DFT results

Ba2TiS2Se2 (#139), at the lattice parameters of Ba2HfS2Se2; LDA; density of states within about 0.2 eV of the Fermi level 0.361 states/eV per atom